- tetragonal Sr₄MnF₁₀ in No. 87: HSE06 calculated E_g (direct) 6.72 eV